Simulation summary

Q: What does r2SCAN give for LaMg9Pd3 (C2/m)?
A: The stiffness coefficient c46 is -0.2 GPa.

Q: What does r2SCAN give for Ti₄C₃ (R3̄m, #166)?
A: The mean atoms-in-molecules (AIM) charge on Ti is 1.44 e and the mean atoms-in-molecules (AIM) charge on C is -1.92 e.

Q: What does r2SCAN+rVV10 give for Cs₃Ce₂PaSe₆ (C2/m, #12)?
A: The formation enthalpy is -1.86 eV/atom.

Q: What does r2SCAN shifted to the HSE06 gap give for SrYON (Pbcm)?
A: The RI at 589 nm (along a) is 2.19, the n_b(589 nm) is 2.27 and the refractive index for 589 nm light polarised parallel to the c-axis is 2.30.

Task: estimate the HSE06 result for Zr₂ON₂ (P1, #1).
Answer: calculated direct gap E_g^dir 2.86 eV and calculated band gap including spin-orbit coupling 2.74 eV

Task: estimate the r2SCAN result for Rb₂NaNpF₆ (P1̄, #2).
Answer: stiffness coefficient c11 53.8 GPa, stiffness coefficient c12 21.3 GPa, stiffness coefficient c13 30.1 GPa, stiffness coefficient c22 54.3 GPa, stiffness coefficient c23 30.1 GPa and stiffness coefficient c33 57.0 GPa

Q: What does rVV10 give for NbWS2Te2 (P-6m2) (on the lattice of TiWS2Te2) (remark: without LO-TO splitting)?
A: The ω_max(Γ) is 352 cm-1.

Q: What does r2SCAN+rVV10 give for Ta₂IrTe₆ (C2/m, #12)?
A: The resistivity–mean free path product along the worst axis is 75.6 ×10⁻¹⁶ Ω m².

Q: What does r2SCAN+rVV10 give for TlTcBr₆ (C2/m, #12)?
A: The total magnetic moment per atom is 0.00 μ_B/atom.

Task: estimate the HSE06 + SOC result for Ba2ZnHfS5 (Cmc21).
Answer: intrinsic Seebeck coefficient along the a axis at 900 K -902 μV/K, S_b (undoped, 900 K) 462 μV/K and intrinsic Seebeck coefficient along the c axis at 900 K -572 μV/K

Q: What does HSE06 + SOC give for free carriers (electrons) in Ca₃CrN₄ (Pnma, #62)?
A: The S (300 K, doping 1e+18 cm⁻³) is -572 μV/K, the S (300 K, doping 1e+19 cm⁻³) is -374 μV/K, the S (300 K, doping 1e+20 cm⁻³) is -185 μV/K and the S (300 K, doping 1e+21 cm⁻³) is -58 μV/K.

Task: estimate the LDA result for V3S4 (C2/m).
Answer: total magnetic moment per atom 0.27 μ_B/atom

Task: estimate the r2SCAN result for CoRh₆Pt₅ (Immm, #71).
Answer: cobalt electric field gradient (V_zz) 4.33 ×10²¹ V/m², EFG asymmetry (Co) 0.14, Co quadrupolar coupling magnitude 43.9 MHz and highest Co NQR frequency 9.40 MHz

Q: What does r2SCAN give for ScCu2AgGa2 (P-3m1)?
A: The density of electronic states at ε_F is 0.45 per eV per atom.

Q: What does HSE06 give for Ru8Cu (I4/mmm)?
A: The calculated E_g is 0.00 eV.

Q: What does r2SCAN shifted to the HSE06 gap + SOC give for YHPo (P6̄m2, #187)?
A: The calculated absorption edge offset above E_g is 0.21 eV, the photon energy at which the direct absorption coefficient reaches 10 μm⁻¹ is 2.37 eV, the direct absorption coefficient at 589 nm is 6.3 per μm and the photovoltaic efficiency limit of a 0.5 μm film from direct optical transitions is 24.4 %.